| compound | space group | functional | result |
|---|---|---|---|
| cubic Ni₃CoSi₈ | Pm3̄m | r²SCAN | energy above hull 0.0 meV/atom; cohesive energy 5.07 eV/atom; states at Fermi level 0.14 per eV per atom; unenhanced Sommerfeld coefficient 4.0 mJ/(mol K²); density 4.98 g/cm³ |
| rhombohedral CuPt₃Ba₈ | R3̄m | r2SCAN+rVV10 | energy above hull 40 meV/atom; cohesive energy 3.84 eV/atom; states at Fermi level 0.69 per eV per atom; unenhanced Sommerfeld coefficient 19.6 mJ/(mol K²); density 5.37 g/cm³; formation energy with spin-orbit coupling -0.448 eV/atom |
| Cu6Au5In | Cmmm | r²SCAN | energy above hull 30 meV/atom; cohesive energy 3.63 eV/atom; states at Fermi level 0.29 per eV per atom; unenhanced Sommerfeld coefficient 8.3 mJ/(mol K²); density 13.84 g/cm³; formation energy with spin-orbit coupling -0.068 eV/atom |
| BaSr2In4 | Immm | r²SCAN | energy above hull 38 meV/atom; cohesive energy 2.74 eV/atom; states at Fermi level 0.49 per eV per atom; unenhanced Sommerfeld coefficient 8.05 mJ/(mol K²); density 5.24 g/cm³ |